{"compound": "ZrBeTe", "space_group": "#164", "method": "DFT-r2SCAN", "net magnetic moment per formula unit [μB]": 0.00}
{"compound": "Au₂TiSc", "space_group": "#51", "method": "DFT-r2SCAN", "remark": "another spin order may be lower", "net magnetic moment per formula unit [μB]": 0.79}
{"compound": "Fe₄Rb₂O₇", "space_group": "#12", "method": "r2SCAN+U", "net magnetic moment per formula unit [μB]": 0.00}
{"compound": "WCrCl₂F₄", "space_group": "#12", "method": "HISS", "remark": "another spin order may be lower", "net magnetic moment per formula unit [μB]": 2.0}
{"compound": "ThRhGe3", "space_group": "I4mm", "method": "DFT-r2SCAN", "net magnetic moment per formula unit [μB]": 0.00}
{"compound": "ZnNi₂Tb₂", "space_group": "#71", "method": "DFT-r2SCAN", "remark": "4f moments left out", "net magnetic moment per formula unit [μB]": 0.00}
{"compound": "Cs₂SiF₆", "space_group": "#225", "method": "DFT-r2SCAN", "net magnetic moment per formula unit [μB]": 0.00}
{"compound": "Zn₃MgS₄", "space_group": "#215", "method": "DFT-r2SCAN", "net magnetic moment per formula unit [μB]": 0.00}